Simulation summary

When amorphous HfAlO$_{x}$N$_{y}$ (Hf:Al = 77:23, O:N = 79:21) is calculated with r²SCAN+rVV10 (remark: a learned potential made the glass), the density ρ is 8.667 g/cm3, the Young's modulus of elasticity is 165 GPa, the mean cationic coordination number ⟨CN⟩ is 5.85, the mean bond distance is 2.070 Å and the formation energy per atom (E$_{form}$) is -3.17 eV/atom.
We ran rev-vdW-DF2 on AsS$_{2}$ (C2/m) and found that its density ρ is 3.60 g/cm3 and its E$_{hull}$ (compound itself excluded from the hull) is 21 meV atom⁻¹.
We ran r²SCAN on Y$_{2}$Co$_{3}$Al$_{9}$ (Cmcm) and found that its density ρ is 4.57 g/cm3, its E$_{hull}$ (compound itself excluded from the hull) is -5 meV atom⁻¹, its E$_{coh}$ is 4.44 eV/atom and its density of states at the Fermi level is 0.41 per eV per atom.
When amorphous Sb$_{0.23}$Te$_{0.61}$Se$_{0.16}$ is calculated with r²SCAN+rVV10 (remark: a learned potential made the glass), the density ρ is 5.725 g/cm3, the Young's modulus of elasticity is 20.131 GPa, the ⟨CN⟩ is 2.473, the mean bond distance is 2.824 Å and the formation energy per atom (E$_{form}$) is 0.008 eV/atom.
We ran r²SCAN on KSi2As3 (C2/c) and found that its density ρ is 3.49 g/cm3, its E$_{hull}$ (compound itself excluded from the hull) is -7 meV atom⁻¹ and its E$_{coh}$ is 3.49 eV/atom.
When CdSnAs$_{2}$ (Pna2$_{1}$) is calculated with r²SCAN+rVV10, the density ρ is 5.65 g/cm3, the E$_{hull}$ (compound itself excluded from the hull) is 8 meV atom⁻¹ and the E$_{coh}$ is 2.90 eV/atom. Experimentally, CdSnAs2 (chalcopyrite, I-42d) has a density of 5.72 g/cm³.
When amorphous Zn$_{0.57}$Ga$_{0.43}$O$_{1.215}$ is calculated with r²SCAN+rVV10 (remark: a learned potential made the glass), the density ρ is 5.309 g/cm3, the Young's modulus of elasticity is 94.903 GPa, the mean cationic coordination number ⟨CN⟩ is 4.299, the mean bond distance is 1.935 Å and the formation energy per atom (E$_{form}$) is -1.773 eV/atom.
When AgMg$_{2}$InTe$_{4}$ (Pmn2$_{1}$) is calculated with r²SCAN+rVV10, the density ρ is 4.85 g/cm3, the E$_{hull}$ (compound itself excluded from the hull) is 12 meV atom⁻¹ and the E$_{coh}$ is 3.10 eV/atom.
We ran r²SCAN on Sc$_{2}$Se$_{3}$ (R$\bar{3}$c) and found that its density ρ is 4.47 g/cm3, its E$_{hull}$ (compound itself excluded from the hull) is 46 meV atom⁻¹ and its E$_{coh}$ is 5.05 eV/atom. As measured, Sc2Se3 (Fddd) has a cohesive energy of 4.91 eV per atom (heats of formation). As measured, Sc2Se3 (Sc2S3 type, orthorhombic, Fddd) has a density of 4.55 g/cm³ (298 K).
When Ba2Zn2SiN4 (C2/c) is calculated with r²SCAN, the density ρ is 5.94 g/cm3 and the E$_{coh}$ is 4.19 eV/atom.
We ran HSE on Pb$_{2}$HfTiO$_{6}$ (P4/mmm) (P4/mmm configuration, 33% heteroatomic pairs) and found that its density ρ is 9.311 g/cm3 and its mean nearest-neighbor separation is 2.137 Å.
When Ti3PbN (Pm-3m) is calculated with r²SCAN, the density ρ is 7.95 g/cm3, the E$_{hull}$ (compound itself excluded from the hull) is 105 meV atom⁻¹, the E$_{coh}$ is 5.16 eV/atom and the density of states at the Fermi level is 0.73 per eV per atom.
When Mg$_{2}$Ni$_{3}$Ge (R$\bar{3}$m) is calculated with r²SCAN, the density ρ is 6.12 g/cm3, the E$_{hull}$ (compound itself excluded from the hull) is -56 meV atom⁻¹, the E$_{coh}$ is 3.90 eV/atom and the density of states at the Fermi level is 0.38 per eV per atom.
We ran r²SCAN on Li$_{2}$Sn(OH)$_{6}$ (P$\bar{3}$1m) and found that its density ρ is 3.17 g/cm3, its E$_{hull}$ (compound itself excluded from the hull) is 44 meV atom⁻¹ and its E$_{coh}$ is 3.93 eV/atom.
We ran r²SCAN on CdMoS2 (P-6m2) and found that its density ρ is 5.55 g/cm3, its E$_{coh}$ is 3.81 eV/atom and its density of states at the Fermi level is 0.326 per eV per atom.
When Pt5Se4 (P21/c) (no spin) is calculated with r²SCAN+rVV10, the density ρ is 11.88 g/cm3, the E$_{coh}$ is 4.68 eV/atom and the density of states at the Fermi level is 0.437 per eV per atom. As measured, Pt5Se4 (luberoite, P21/c) has a density of 13.02 g/cm³ (calculated from X-ray cell).